{"formula": "tetragonal ZrAsP", "sg": "P4/nmm", "xc": "DFT-r2SCAN", "states at the Fermi level per eV per atom of its element (Zr 4d)": 0.35, "states at the Fermi level per eV per atom of its element (As 4s)": 0.025, "states at the Fermi level per eV per atom of its element (As 4p)": 0.36, "states at the Fermi level per eV per atom of its element (P 3p)": 0.21}
{"formula": "trigonal Nb5TiCN5", "sg": "P3m1", "xc": "PET-OMat-S (machine-learned potential)", "remark": "without LO-TO splitting", "highest zone-center phonon [cm-1]": 669}